Calculated properties

Q: What does r2SCAN+U give for La<sub>12</sub>Mo<sub>11</sub>O<sub>36</sub> in P1?
A: The formation energy from the elements is -3.0 eV/atom.

Q: What does LDA give for Ti5Ru in Cmmm (remark: doubtful: it includes the strain energy of another functional's geometry)?
A: The formation energy from the elements is -0.2 eV/atom.

Q: What does r²SCAN give for Mg<sub>2</sub>InSn<sub>3</sub> in P4/mmm?
A: The formation energy from the elements is 0.0 eV/atom.

Q: What does MS0 give for HfV<sub>3</sub>N<sub>4</sub> in Pmm2 (remark: doubtful: it includes the strain energy of another functional's geometry)?
A: The formation energy from the elements is -1.2 eV/atom.

Task: estimate the r2SCAN+rVV10 result for KAu<sub>3</sub>TiSe<sub>4</sub> in P-43m.
Answer: formation energy from the elements -0.6 eV/atom

Task: estimate the r²SCAN result for LaAl<sub>2</sub>AmO<sub>6</sub> in Imm2.
Answer: formation energy from the elements -3.5 eV/atom

Q: What does GGA-PBEsol give for TiIrZnAl in F-43m?
A: The formation energy from the elements is -0.7 eV/atom.

Task: estimate the RPA@r2SCAN result for Ca<sub>2</sub>MgO<sub>3</sub> in P-3m1.
Answer: formation energy from the elements -3.1 eV/atom

Task: estimate the LDA result for CdZnO<sub>2</sub> in Pna2<sub>1</sub> (remark: doubtful: it includes the strain energy of another functional's geometry).
Answer: formation energy from the elements -1.4 eV/atom

Q: What does r²SCAN give for Sc<sub>2</sub>Mg<sub>8</sub>Ag in P4/mmm?
A: The formation energy from the elements is 0.0 eV/atom.

Task: estimate the RPA@r2SCAN result for zirconium monogermanide (ZrGe) in Fm-3m.
Answer: formation energy from the elements -0.8 eV/atom

Q: What does LDA give for Sr<sub>2</sub>MgZr<sub>3</sub>N<sub>6</sub> in C2/m?
A: The formation energy from the elements is -1.6 eV/atom.